Simulation summary

formula, symmetry, method, volume of the conventional unit cell [Å³], number of atoms in the cell
C10H12N4O5Se, "P1, triclinic", HSE06+D3, 302.1, 32